First-principles data

With optB88-vdW, we obtain for Rb3ClBr2 [Immm] a unit-cell volume (12 atoms) of 470.3 Å³.
Calculations on Zr₂CdN [Cmcm, No. 63] with r2SCAN+rVV10 yield a volume of the conventional unit cell (Z = 4) of 269.5 Å³.
With rev-vdW-DF2, we obtain for KTlF₂ [P4/nmm, No. 129] a unit cell volume of 164.5 Å³ and a number of atoms in the cell of 8.
With SevenNet-l3i5 (machine-learned potential), we obtain for Y3ScO6 [R3] a cell volume V (hexagonal axes) of 423.1 Å³ and a number of formula units Z of 3.
Calculations on Ruddlesden–Popper LiLaTiO₄ with HSE06 yield a unit-cell volume of 170.7 Å³ and a number of atoms in the cell of 14.
With PET-OMat-S+D3(BJ) (machine-learned potential), we obtain for Mg4CdZnAs4 [Pm] a volume of the conventional unit cell of 203.3 Å³ and a number of atoms in the cell of 10.
With r²SCAN, we obtain for MgCd₃S₄ [P-4m2, No. 115] a unit cell volume (8 atoms) of 196.9 Å³.
With PBEsol, we obtain for MgLaZnIn2 [I-4m2] a unit cell volume of 239.9 Å³, a number of formula units Z of 2 and a volume per atom of 23.99 Å³.
Calculations on NaSi₂N₃ [Cmc2₁, No. 36] with PET-MAD-S 1.6 (machine-learned potential) yield a unit cell volume of 252.4 Å³ and a number of atoms in the cell of 24.
With r2SCAN+U, we obtain for Bi₅FeTi₃O₁₅ [P2₁, No. 4] a cell volume V (48 atoms) of 616.3 Å³.
Calculations on SrYIn₄O₈ [R3m, No. 160] with r²SCAN yield a cell volume V (hexagonal axes) of 634.2 Å³ and a number of formula units Z of 3.
Calculations on Ba₂PdAu₃Ga₄ [P-4m2, No. 115] with r²SCAN yield a unit cell volume of 224.1 Å³ and a number of atoms in the cell of 10.
Calculations on CaBi4Cu3O12 [Im-3] with r2SCAN+U yield a unit cell volume (40 atoms) of 528.4 Å³.
With r2SCAN+rVV10, we obtain for Ga₂SbOCl₇ [P2₁/m, No. 11] a unit cell volume of 582.1 Å³ and a number of formula units Z of 2.
Calculations on La₃Ni₂O₆ [I4/mmm, No. 139] with PBE yield a unit cell volume (Z = 2) of 308.7 Å³.
With PET-OMat-S (machine-learned potential), we obtain for Ca₄SeTe₃ [Cmmm, No. 65] a unit-cell volume (16 atoms) of 499.1 Å³.